DFT results

GaAl5As6 (space group Cm) by PET-MAD-S 1.6 (machine-learned potential) → cell volume 549.8 Å³, number of atoms in the cell 24
Ca2BiNbO6 (space group P4/mmm) by MACE-MPA-0 (machine-learned potential) → unit cell volume 151.7 Å³, number of atoms in the cell 10
IrNiCuAlGa₂ (space group I4mm) by PBEsol → unit cell volume 308.2 Å³, number of formula units Z 4, volume per atom 12.84 Å³
Sr₃Mg₅Hg₆Te₂ (space group R3̄m) by r2SCAN+rVV10 → volume of the unit cell (hexagonal axes) 1264 Å³, number of formula units Z 3
ZnAlSbTe (space group Cm) by SCAN+rVV10 → conventional cell volume 228.6 Å³, number of atoms in the cell 8, volume per atom 28.57 Å³
HfZrAu₂Ga₂ (space group P6̄m2) by r²SCAN → cell volume V 109.9 Å³, number of formula units Z 1
BaSr₃La₂O₆ (space group C2) by r²SCAN → cell volume V 424.8 Å³, number of formula units Z 2
zinc-blende GaP (space group F-43m) by GFN1-xTB (tight binding) → volume of the unit cell 180.2 Å³, number of formula units Z 4
TiAs₂ (space group I4/mcm) by r²SCAN → volume of the unit cell (12 atoms) 205.1 Å³, volume per atom 17.09 Å³
AgGa₂Ge (space group P4/mmm) by MS-B86bl → unit cell volume (Z = 1) 72.18 Å³
MgZn₂Se₃ (space group I4̄m2) by PET-OMat-S (machine-learned potential) → conventional cell volume 296.5 Å³, number of atoms in the cell 12
Sc2SiGeO7 (space group Cm) by PET-OMat-S (machine-learned potential) → unit cell volume 271.4 Å³, number of formula units Z 2
Sc₃Te (space group Cmcm) by r²SCAN → conventional cell volume 379.8 Å³, number of atoms in the cell 16
orthorhombic BaCl₂ (space group Pnma) by PBEsol → conventional cell volume 340.1 Å³, number of formula units Z 4
Na₂Al₂OSe₃ (space group C2) by r2SCAN+D4 → unit cell volume (Z = 2) 347.3 Å³, volume per atom 21.71 Å³
cubic PbZrO3 (space group Pm-3m) by optB88-vdW → cell volume (Z = 1) 74.27 Å³
NaFeIn₂F₆ (space group Fm3̄m) by r2SCAN+U → unit-cell volume 603.6 Å³, number of atoms in the cell 40
PbTa₂O₆ (space group C2/c) by HSE06 → unit cell volume 475.9 Å³, number of formula units Z 4
Hf₂VNbN₄ (space group P6̄m2) by PBEsol → unit-cell volume 83.20 Å³, number of formula units Z 1
ScAgCrWO₈ (space group I4̄m2) by r²SCAN → unit cell volume 317.1 Å³, number of atoms in the cell 24
Zr₂Ru₂Ir₃Rh (space group Fmmm) by MACE-MPA-0 (machine-learned potential) → volume of the conventional unit cell (32 atoms) 504.9 Å³, volume per atom 15.78 Å³
MgIn₇La₄Pt₂Li₂ (space group P1) by PBEsol → volume of the conventional unit cell (Z = 1) 373.1 Å³
CsHg3Bi (space group Cmcm) by r2SCAN+rVV10 → cell volume V (20 atoms) 658.4 Å³
L12 NbIr₃ by PET-OMat-S (machine-learned potential) → volume of the conventional unit cell 60.65 Å³, number of formula units Z 1, volume per atom 15.16 Å³